Crystal	Space group	Case	Method	Remark	Result
monoclinic K$_4$Si(P$_2$S$_6$)$_2$	C2/c	-	r2SCAN+rVV10	-	K 3p orbital occupancy per atom 6.0; centroid of the occupied K 3p PDOS (E$_{VBM}$ = 0) -12.69 eV; Si 3p orbital occupancy per atom 2.2; P 3p orbital occupancy per atom 2.9; S 3p orbital occupancy per atom 4.6; centroid of the occupied S 3p PDOS (E$_{VBM}$ = 0) -2.15 eV
CdSeO4	Pmn21	-	r²SCAN	-	upper-bound estimate of the polarization reversal barrier E$_b$ 266 meV/atom; polar double-well depth (upper bound) 266 meV/atom; upper limit on the intrinsic ferroelectric switching field E$_{sw}$ 61.4 MV/cm; energy difference ΔE (non-polar reference minus polar structure) 266 meV/atom
monoclinic Hf$_4$Nb$_2$Al$_3$C$_3$	C2/c	-	r²SCAN	-	mean Bader basin volume V$_{Bader}$ of Hf 14.0 Å^3; mean Bader basin volume V$_{Bader}$ of Nb 14.9 Å^3; mean Bader basin volume V$_{Bader}$ of Al 21.8 Å^3; mean Bader basin volume V$_{Bader}$ of C 12.7 Å^3
HfWVN3	Imm2	-	TM	doubtful: it relaxed to a cell whose proportions differ from the given one's by over 8%	calculated E$_{gap}$ 0.0 eV
HfSi3C4	R3m	-	RPA@r2SCAN	-	heat of formation -0.2 eV atom⁻¹
tetragonal BaMg$_2$Ge	P4/nmm	-	r²SCAN	-	magnitude of e²qQ/h at the Ge site 34.5 MHz; highest Ge NQR frequency 5.75 MHz
monoclinic La$_2$NiRh	P2$_1$/m	-	r²SCAN	-	ε$_2$ at 0.5 eV excluding the intraband (Drude) term 25; ε$_2$ at 0.75 eV excluding the intraband (Drude) term 24; ε$_2$ at 1 eV excluding the intraband (Drude) term 27; ε$_2$ at 1.25 eV excluding the intraband (Drude) term 28; ε$_2$ at 1.5 eV excluding the intraband (Drude) term 27; ε$_2$ at 2 eV excluding the intraband (Drude) term 27
rhombohedral CH$_6$BF$_4$N$_3$	R3m	at 2 GPa	r²SCAN	-	m$_e$* 2.14 m_0